PBEsol+DMFT predicts that Ti3MoCuNi (I4/mmm) (-1% biaxial strain in the (110) plane) has an electronic specific heat coefficient of 21.042 mJ/(mol K²).
PBEsol+DMFT predicts that the (101) surface of Co2PtNi2Al5 (P4/mmm) (5.5 Å film) has an electronic specific heat coefficient of 38.58 mJ/(mol K²).
PBEsol+DMFT gives Cr7Al2 (P-3m1) an electronic specific heat coefficient of 21.204 mJ/(mol K²).
PBEsol+DMFT predicts that gamma-TiAl (P4/mmm) has an electronic specific heat coefficient of 5.836 mJ/(mol K²).
PBEsol+DMFT gives the (101) surface of Ta5Fe (P4/mmm) (6.0 Å film) an electronic specific heat coefficient of 18.534 mJ/(mol K²).
PBEsol+DMFT gives the (11-20) surface plane of PdGaO2 (No. 166) (7.3 Å thick film) an electronic specific heat coefficient of 1.844 mJ/(mol K²).
PBEsol+DMFT predicts that CoPtAl2 (P21) has an electronic specific heat coefficient of 12.216 mJ/(mol K²).
PBEsol+DMFT predicts that Fe3Ni2 (No. 166) has an electronic specific heat coefficient of 112.20 mJ/(mol K²).